Computed values

Compound	Space group	Functional	Result
rhombohedral silver antimony telluride	-	MACE-MPA-0 (machine-learned potential)	unit cell volume (hexagonal axes, 12 atoms) 346.8 Å³; volume per atom 28.90 Å³
In3Ga3PAs5	R3	r²SCAN	unit cell volume (hexagonal axes) 904.8 Å³; number of atoms in the cell 36
RbCO2F	P21/m	r²SCAN	unit cell volume 181.9 Å³; number of formula units Z 2; volume per atom 18.19 Å³
CuHg2AlTe4	P222_1	HSE	unit cell volume 501.0 Å³; number of atoms in the cell 16; volume per atom 31.31 Å³